| crystal | symmetry | functional | remark | result |
|---|---|---|---|---|
| AuCu3-type Sn3Th | Pm-3m | DFT (r2SCAN) | - | cell volume V (4 atoms) 106.7 Å³; volume per atom 26.67 Å³ |
| CdPb3S3Se3Zn2 | Cm | DFT (r2SCAN) | - | unit cell volume (24 atoms) 674.8 Å³ |
| La2GeS | R-3m | DFT (r2SCAN) | - | unit cell volume (hexagonal axes) 343.3 Å³; number of atoms in the cell 12; volume per atom 28.61 Å³ |
| O6TiV3 | R3 | DFT (r2SCAN) | - | cell volume (hexagonal axes) 303.3 Å³; number of atoms in the cell 30 |
| CsO7V2Y | Pmc21 | PBE+U | - | volume of the conventional unit cell 306.7 Å³; number of atoms in the cell 22 |
| AuGaSe2 | I-42d | r2SCAN+rVV10 | - | unit cell volume (Z = 4) 386.6 Å³ |
| L21 AlCo2Mn | - | DFT (r2SCAN) | - | volume of the unit cell 181.4 Å³; number of formula units Z 4 |
| HfSe6Sn2 | R-3 | r2SCAN+D3(BJ) | - | unit cell volume (hexagonal axes, 27 atoms) 711.8 Å³; volume per atom 26.36 Å³ |
| arsenic(III) selenide | R-3m | r2SCAN+D4 | - | unit cell volume (hexagonal axes, 15 atoms) 348.2 Å³ |
| FeB-type hafnium monosilicide | - | DFT (r2SCAN) | - | unit cell volume 135.1 Å³; number of formula units Z 4; volume per atom 16.89 Å³ |
| Cl6ReTl2 | Fm-3m | DFT (r2SCAN) | not the ground state | unit cell volume (36 atoms) 969.3 Å³; volume per atom 26.93 Å³ |
| GaO3V | P63/mmc | r2SCAN+U | - | volume of the unit cell 103.8 Å³; number of atoms in the cell 10 |
| LuTi2S4I | P4/mmm | SevenNet-l3i5 (machine-learned potential) | - | cell volume (8 atoms) 208.8 Å³ |
| Ga2AlAs3 | Imm2 | DFT (PBEsol) | - | volume of the unit cell 276.1 Å³; number of formula units Z 2 |
| Au3KS2 | C2/m | DFT (PBE) | - | conventional cell volume (Z = 4) 673.8 Å³ |
| NbNi3P3 | Pbam | r2SCAN+rVV10 | - | volume of the unit cell 362.6 Å³; number of formula units Z 4 |